Calculated properties

## Ag₉InAl₂ (space group P4/mmm, tetragonal)
DFT-r2SCAN results
unscreened intraband plasma energy: 8.02 eV
lowest of the three principal unscreened plasma energies: 7.86 eV
LSPR quality factor −ε′/ε″ (λ = 633 nm): 1.8
opaque-surface solar absorptance α_sol: 18 %
daylight transmittance of a 10 nm film: 37 %
hyperbolic spectral bandwidth Δ(ħω): 0.00 eV

## CoNi2As4 (space group C2/m)
DFT-r2SCAN results
unscreened intraband plasma energy: 4.72 eV
lowest of the three principal unscreened plasma energies: 3.32 eV
lowest-energy plasmon: 20.55 eV
LSPR quality factor −ε′/ε″ (λ = 633 nm): 0.03
opaque-surface solar absorptance α_sol: 39 %
daylight transmittance of a 10 nm film: 20 %

## CaRu₂As₂ (space group I4/mmm, tetragonal)
DFT-r2SCAN results
unscreened intraband plasma energy: 3.82 eV
lowest of the three principal unscreened plasma energies: 3.40 eV
opaque-surface solar absorptance α_sol: 52 %
daylight transmittance of a 10 nm film: 27 %
average imaginary part of the interband relative permittivity (800–2500 nm): 14

## Cu₄AgBi (space group F4̄3m, cubic)
DFT-r2SCAN results
unscreened intraband plasma energy: 4.69 eV
lowest-energy plasmon: 12.12 eV
LSPR quality factor −ε′/ε″ (λ = 633 nm): 0.65
opaque-surface solar absorptance α_sol: 30 %
daylight transmittance of a 10 nm film: 25 %
average imaginary part of the interband relative permittivity (800–2500 nm): 65

## ScCu₂Au (space group Pmmn, orthorhombic)
DFT-r2SCAN results
unscreened intraband plasma energy: 4.64 eV
lowest of the three principal unscreened plasma energies: 3.99 eV
lowest-energy plasmon: 12.44 eV
opaque-surface solar absorptance α_sol: 42 %
daylight transmittance of a 10 nm film: 32 %
hyperbolic spectral bandwidth Δ(ħω): 0.00 eV

## Mg2RhAu (space group P4/mmm)
DFT-r2SCAN results
unscreened intraband plasma energy: 5.40 eV
lowest of the three principal unscreened plasma energies: 5.29 eV
lowest-energy plasmon: 14.08 eV
LSPR quality factor −ε′/ε″ (λ = 633 nm): 1.1
opaque-surface solar absorptance α_sol: 31 %
daylight transmittance of a 10 nm film: 32 %

## BaAg₂Au₄ (space group I4/mmm, tetragonal)
DFT-r2SCAN results
unscreened intraband plasma energy: 4.79 eV
lowest of the three principal unscreened plasma energies: 3.83 eV
LSPR quality factor −ε′/ε″ (λ = 633 nm): 0.42
opaque-surface solar absorptance α_sol: 40 %
daylight transmittance of a 10 nm film: 29 %
hyperbolic spectral bandwidth Δ(ħω): 0.00 eV

## La₅PSe₄ (space group I4/mmm, tetragonal)
r²SCAN+rVV10 results
unscreened intraband plasma energy: 4.57 eV
lowest of the three principal unscreened plasma energies: 4.06 eV
lowest-energy plasmon: 11.38 eV
opaque-surface solar absorptance α_sol: 50 %
daylight transmittance of a 10 nm film: 71 %
hyperbolic spectral bandwidth Δ(ħω): 0.00 eV

## La₄As₂Cl₃ (space group P3̄m1, trigonal)
r²SCAN+rVV10 results
unscreened intraband plasma energy: 3.00 eV
lowest of the three principal unscreened plasma energies: 0.29 eV
lowest-energy plasmon: 1.78 eV
photon-energy span of the clear window above the plasmon: 0.00 eV
opaque-surface solar absorptance α_sol: 56 %
daylight transmittance of a 10 nm film: 78 %

## La₂Rh₃Ga₅ (space group Ibam, orthorhombic)
DFT-r2SCAN results
unscreened intraband plasma energy: 2.52 eV
lowest of the three principal unscreened plasma energies: 2.17 eV
lowest-energy plasmon: 13.62 eV
LSPR quality factor −ε′/ε″ (λ = 633 nm): 0.06
opaque-surface solar absorptance α_sol: 45 %
daylight transmittance of a 10 nm film: 31 %

## La₂IrZn (space group P2₁/m, monoclinic)
DFT-r2SCAN results
unscreened intraband plasma energy: 3.63 eV
lowest of the three principal unscreened plasma energies: 3.13 eV
lowest-energy plasmon: 12.20 eV
LSPR quality factor −ε′/ε″ (λ = 633 nm): 0.25
opaque-surface solar absorptance α_sol: 41 %
daylight transmittance of a 10 nm film: 35 %

## Y₄Ru₂Au (space group R3̄m, rhombohedral)
DFT-r2SCAN results
unscreened intraband plasma energy: 3.27 eV
lowest of the three principal unscreened plasma energies: 2.98 eV
lowest-energy plasmon: 11.34 eV
LSPR quality factor −ε′/ε″ (λ = 633 nm): 0.31
opaque-surface solar absorptance α_sol: 42 %
daylight transmittance of a 10 nm film: 27 %

## Cr₂ZrTaO₈ (space group Cmmm, orthorhombic)
r²SCAN+U results
unscreened intraband plasma energy: 1.62 eV
lowest of the three principal unscreened plasma energies: 1.50 eV
lowest-energy plasmon: 0.80 eV
interband threshold energy E_ib: 0.54 eV
photon-energy span of the clear window above the plasmon: 0.00 eV
opaque-surface solar absorptance α_sol: 84 %

## TiFePd₄ (space group Cmmm, orthorhombic)
DFT-r2SCAN results
unscreened intraband plasma energy: 4.85 eV
lowest of the three principal unscreened plasma energies: 3.58 eV
lowest-energy plasmon: 9.05 eV
LSPR quality factor −ε′/ε″ (λ = 633 nm): 0.07
opaque-surface solar absorptance α_sol: 37 %
daylight transmittance of a 10 nm film: 16 %

## Pt12AgSn3 (space group P4/mmm)
DFT-r2SCAN results
unscreened intraband plasma energy: 3.19 eV
lowest of the three principal unscreened plasma energies: 2.00 eV
lowest-energy plasmon: 22.90 eV
LSPR quality factor −ε′/ε″ (λ = 633 nm): 0.16
opaque-surface solar absorptance α_sol: 38 %
daylight transmittance of a 10 nm film: 15 %

## Sc5Co4Sn (space group P4/mmm)
DFT-r2SCAN results
unscreened intraband plasma energy: 3.77 eV
lowest of the three principal unscreened plasma energies: 2.30 eV
lowest-energy plasmon: 13.83 eV
opaque-surface solar absorptance α_sol: 48 %
daylight transmittance of a 10 nm film: 22 %
hyperbolic spectral bandwidth Δ(ħω): 0.00 eV

## CaHfZnSb₃ (space group P2₁/m, monoclinic)
r²SCAN+rVV10 results
unscreened intraband plasma energy: 3.22 eV
lowest of the three principal unscreened plasma energies: 2.14 eV
lowest-energy plasmon: 14.88 eV
opaque-surface solar absorptance α_sol: 55 %
daylight transmittance of a 10 nm film: 32 %
hyperbolic spectral bandwidth Δ(ħω): 0.00 eV

## Y₂RuGa₃ (space group R3̄m, rhombohedral)
DFT-r2SCAN results
unscreened intraband plasma energy: 4.02 eV
lowest of the three principal unscreened plasma energies: 3.53 eV
lowest-energy plasmon: 14.76 eV
opaque-surface solar absorptance α_sol: 44 %
daylight transmittance of a 10 nm film: 29 %
hyperbolic spectral bandwidth Δ(ħω): 0.00 eV

## BaIn₅ (space group Cmmm, orthorhombic)
DFT-r2SCAN results
unscreened intraband plasma energy: 5.14 eV
lowest of the three principal unscreened plasma energies: 4.04 eV
lowest-energy plasmon: 10.66 eV
LSPR quality factor −ε′/ε″ (λ = 633 nm): 1.2
opaque-surface solar absorptance α_sol: 23 %
daylight transmittance of a 10 nm film: 20 %

## Nb₁₅Ru (space group Pm3̄m, cubic)
DFT-r2SCAN results
unscreened intraband plasma energy: 7.04 eV
lowest-energy plasmon: 10.72 eV
LSPR quality factor −ε′/ε″ (λ = 633 nm): 0.15
opaque-surface solar absorptance α_sol: 31 %
daylight transmittance of a 10 nm film: 17 %
average imaginary part of the interband relative permittivity (800–2500 nm): 29

## Ti₃Nb₃Ge₄ (space group Amm2, orthorhombic)
DFT-r2SCAN results
unscreened intraband plasma energy: 2.83 eV
lowest of the three principal unscreened plasma energies: 2.68 eV
lowest-energy plasmon: 19.17 eV
opaque-surface solar absorptance α_sol: 45 %
daylight transmittance of a 10 nm film: 24 %
hyperbolic spectral bandwidth Δ(ħω): 0.00 eV

## Ag₃Zn₄ (space group Immm, orthorhombic)
DFT-r2SCAN results
unscreened intraband plasma energy: 8.93 eV
lowest of the three principal unscreened plasma energies: 8.30 eV
lowest-energy plasmon: 8.99 eV
LSPR quality factor −ε′/ε″ (λ = 633 nm): 1.1
opaque-surface solar absorptance α_sol: 19 %
daylight transmittance of a 10 nm film: 26 %

## AcNiSn2 (space group Cmcm)
DFT-r2SCAN results
unscreened intraband plasma energy: 3.99 eV
lowest of the three principal unscreened plasma energies: 3.31 eV
lowest-energy plasmon: 12.64 eV
opaque-surface solar absorptance α_sol: 48 %
daylight transmittance of a 10 nm film: 28 %
hyperbolic spectral bandwidth Δ(ħω): 0.00 eV

## Ti₃Ni₂IrGa₃ (space group P6̄2m, hexagonal)
DFT-r2SCAN results
unscreened intraband plasma energy: 2.35 eV
lowest of the three principal unscreened plasma energies: 1.33 eV
lowest-energy plasmon: 16.69 eV
opaque-surface solar absorptance α_sol: 46 %
daylight transmittance of a 10 nm film: 15 %
hyperbolic spectral bandwidth Δ(ħω): 0.00 eV

## La₃Ni₈Al (space group R3m, rhombohedral)
DFT-r2SCAN results
unscreened intraband plasma energy: 2.28 eV
lowest of the three principal unscreened plasma energies: 1.72 eV
lowest-energy plasmon: 13.10 eV
opaque-surface solar absorptance α_sol: 41 %
daylight transmittance of a 10 nm film: 20 %
hyperbolic spectral bandwidth Δ(ħω): 0.00 eV

## Pd₃Bi₂Sb₂ (space group C2/m, monoclinic)
DFT-r2SCAN results
unscreened intraband plasma energy: 5.01 eV
lowest of the three principal unscreened plasma energies: 4.63 eV
lowest-energy plasmon: 11.10 eV
LSPR quality factor −ε′/ε″ (λ = 633 nm): 0.60
opaque-surface solar absorptance α_sol: 31 %
daylight transmittance of a 10 nm film: 24 %

## Ir₂ZrGa (space group I4/mmm, tetragonal)
DFT-r2SCAN results
unscreened intraband plasma energy: 5.49 eV
lowest of the three principal unscreened plasma energies: 2.43 eV
lowest-energy plasmon: 15.33 eV
opaque-surface solar absorptance α_sol: 44 %
daylight transmittance of a 10 nm film: 21 %
hyperbolic spectral bandwidth Δ(ħω): 1.29 eV

## Y6GaSe5 (space group C2/m)
DFT-r2SCAN results
unscreened intraband plasma energy: 4.23 eV
lowest of the three principal unscreened plasma energies: 4.11 eV
lowest-energy plasmon: 16.42 eV
opaque-surface solar absorptance α_sol: 56 %
daylight transmittance of a 10 nm film: 54 %
hyperbolic spectral bandwidth Δ(ħω): 0.00 eV

## Sc₂RhSi₃ (space group P6₃/mmc, hexagonal)
DFT-r2SCAN results
unscreened intraband plasma energy: 2.82 eV
lowest of the three principal unscreened plasma energies: 2.69 eV
lowest-energy plasmon: 17.90 eV
opaque-surface solar absorptance α_sol: 47 %
daylight transmittance of a 10 nm film: 22 %
hyperbolic spectral bandwidth Δ(ħω): 0.00 eV

## BaYMg2Au4 (space group R-3m)
DFT-r2SCAN results
unscreened intraband plasma energy: 4.42 eV
lowest of the three principal unscreened plasma energies: 2.83 eV
lowest-energy plasmon: 9.05 eV
LSPR quality factor −ε′/ε″ (λ = 633 nm): 0.66
opaque-surface solar absorptance α_sol: 34 %
daylight transmittance of a 10 nm film: 40 %

## WPd₉Cu₂ (space group P4/mmm, tetragonal)
DFT-r2SCAN results
unscreened intraband plasma energy: 3.55 eV
lowest of the three principal unscreened plasma energies: 3.35 eV
lowest-energy plasmon: 8.32 eV
LSPR quality factor −ε′/ε″ (λ = 633 nm): 0.39
opaque-surface solar absorptance α_sol: 33 %
daylight transmittance of a 10 nm film: 18 %

## La₄Bi₂SbN₂ (space group C2/m, monoclinic)
r²SCAN+rVV10 results
unscreened intraband plasma energy: 2.33 eV
lowest of the three principal unscreened plasma energies: 0.23 eV
lowest-energy plasmon: 12.18 eV
opaque-surface solar absorptance α_sol: 57 %
daylight transmittance of a 10 nm film: 42 %
hyperbolic spectral bandwidth Δ(ħω): 0.54 eV